compound	symmetry	functional	remark	result
PtCoFe6	P4/mmm	PET-OMat-S (machine-learned potential)	-	cell volume 98.70 Å³; number of atoms in the cell 8
AlLiSe2	I-42d	DFT (r2SCAN)	-	conventional cell volume 371.0 Å³; number of atoms in the cell 16
NaCrSe	P4/nmm	r2SCAN+rVV10	-	cell volume V (Z = 2) 120.1 Å³; volume per atom 20.01 Å³
InCuAuTi	F-43m	MACE-MPA-0 (machine-learned potential)	-	conventional cell volume 271.8 Å³; number of atoms in the cell 16
InSnRbCl6	P312	DFT (r2SCAN)	-	conventional cell volume (Z = 1) 305.1 Å³
huntite-type CeSc3B4O12	-	DFT (r2SCAN)	-	unit cell volume (hexagonal axes) 664.2 Å³; number of formula units Z 3
Ga5P3Sb2	Imm2	DFT (PBEsol)	-	unit-cell volume 462.8 Å³; number of formula units Z 2
VBaN2	P4/nmm	DFT (r2SCAN)	-	unit cell volume (8 atoms) 123.4 Å³
Al2Ga4N3Sb3	Cm	DFT (r2SCAN)	-	volume of the unit cell (Z = 2) 442.5 Å³
Zn3Pt4PdMg2	Pmmm	DFT (r2SCAN)	-	cell volume (Z = 1) 146.0 Å³
Ga6CoO	P2_1	DFT (r2SCAN)	-	cell volume V 1042 Å³; number of formula units Z 8
GaCoFe2	F-43m	r2SCAN+D3	-	unit cell volume (16 atoms) 185.1 Å³; volume per atom 11.57 Å³
CuHo2KSe4	Cmcm	DFT (r2SCAN)	-	unit cell volume 808.3 Å³; number of formula units Z 4
HfLi2N2	P-3m1	PET-OMat-S (machine-learned potential)	-	volume of the unit cell (Z = 1) 50.17 Å³; volume per atom 10.03 Å³
ScSbSe3	Pnma	r2SCAN+rVV10	-	unit cell volume (Z = 4) 524.6 Å³
BaAlGe	P-6m2	DFT (r2SCAN)	-	conventional cell volume (Z = 1) 85.41 Å³
AgMg3Sc	C2/m	DFT (r2SCAN)	-	cell volume (Z = 4) 426.0 Å³
ZnSr3O4	Pm-3m	rigid-ion Morse (force field)	-	unit cell volume 125.2 Å³; number of atoms in the cell 8
OsC4O4	Ibam	rev-vdW-DF2	-	unit-cell volume 556.9 Å³; number of atoms in the cell 36
MnPd2	Cmcm	hybrid DFT (HSE06)	not the ground state	volume of the unit cell (Z = 4) 185.0 Å³; volume per atom 15.42 Å³
TiHfN	P3m1	DFT (PBEsol)	-	cell volume V (Z = 1) 41.15 Å³
CrMn4S5	I-4	r2SCAN+rVV10	-	unit cell volume 413.2 Å³; number of atoms in the cell 20
AlB2-type YB2	-	r2SCANh	-	unit cell volume (Z = 1) 36.33 Å³
NbTa2P3	Ima2	WC	-	volume of the unit cell 423.3 Å³; number of atoms in the cell 24; volume per atom 17.64 Å³